Computed values

CrMnZnO4 (space group C2221) by r²SCAN => total magnetic moment 0.00 μB per formula unit
VMnCsO4 (space group R-3m) by r²SCAN+U => total magnetic moment 0.00 μB per formula unit
Au2AgCsS2 (space group C2/m) by r²SCAN+rVV10 => total magnetic moment 0.00 μB per formula unit
Mn7As3P (space group Amm2) by r²SCAN (remark: another spin order may be lower) => total magnetic moment 20.79 μB per formula unit
RuSnNi2O6 (space group R3) by r²SCAN+U+rVV10 => total magnetic moment 2.0 μB per formula unit
NaVO2F2 (space group P21) by r²SCAN => total magnetic moment 0.00 μB per formula unit
Ni2Fe7 (space group P-31m) by PBEsol (remark: doubtful: the cell isn't fully relaxed; another spin order may be lower) => total magnetic moment 4.84 μB per formula unit
MoVO2F4 (space group I4/m) by r²SCAN+rVV10 => total magnetic moment 0.00 μB per formula unit
SnZn3Se5 (space group Pmma) by r²SCAN+rVV10 => total magnetic moment 0.00 μB per formula unit
NiCoTe3 (space group I41/amd) by r²SCAN+rVV10 => total magnetic moment 0.00 μB per formula unit
Cu2FeCd3O6 (space group C2/m) by LDA (remark: another spin order may be lower) => total magnetic moment 3.42 μB per formula unit
niobium digermanide (space group Pnma) by r²SCAN => total magnetic moment 0.00 μB per formula unit
Ga2PdCa (space group Cmcm) by r²SCAN => total magnetic moment 0.00 μB per formula unit
Ni3FeB2 (space group Fmm2) by LDA (remark: not the ground state) => total magnetic moment 2.15 μB per formula unit
C49 zirconium disilicide by r²SCAN => total magnetic moment 0.00 μB per formula unit
K4U5O21Te2 (space group P-1) by r²SCAN => total magnetic moment 0.00 μB per formula unit